First-principles data

| formula | space group | case | method | remark | result |
|---|---|---|---|---|---|
| orthorhombic cerium thorium sulfide Ce₂ThS₅ | Pnma | - | r²SCAN | - | S 3p orbital occupancy per atom 4.6; occupied S 3p band centre relative to the VBM -2.99 eV |
| monoclinic sodium bismuth iridium oxide NaBi₂IrO₆ | P2₁/c | - | r²SCAN | - | zz component of the Na electric-field-gradient tensor in its principal axis system 1.10 ×10²¹ V/m²; η of the EFG at Na 0.90; magnitude of C_Q(Na) 2.76 MHz; highest ν_NQR(Na) 1.55 MHz; zz component of the Bi electric-field-gradient tensor in its principal axis system -31.2 ×10²¹ V/m²; η of the EFG at Bi 0.27 |
| cubic rubidium lead uranium oxide Rb₂PbUO₆ | Fm-3m | - | HSE | - | computed smallest direct gap 2.97 eV; density ρ 7.67 g/cc; formation energy with respect to competing phases 44 meV/atom |
| tetragonal MgTaNi₂ intermetallic | P4/mmm | - | SevenNet-l3i5 (machine-learned potential) | - | bulk elastic modulus 102 GPa |
| monoclinic strontium selenate | P2₁/c | electrons as charge carriers | HSE06+SOC | - | thermopower S with 1e+18 carriers/cm³ at 600 K -497 μV/K; thermopower S with 1e+19 carriers/cm³ at 600 K -302 μV/K; thermopower S with 1e+20 carriers/cm³ at 600 K -127 μV/K |
| monoclinic InSiSe₃ | C2/m | - | r2SCAN and r2SCAN+rVV10 | - | low-frequency dielectric constant 14.5 |
| triclinic lead mercury zirconium oxide Pb₁₆HgZr₁₅O₄₈ | P1 | (110) face | r²SCAN | perhaps lowered by a distortion | surface energy σ 0.79 J/m^2 |
| rhombohedral Fe₅Co₂Ni intermetallic | R3m | - | MEAM (force field) | - | mean atomic volume 11.5 Å³ per atom |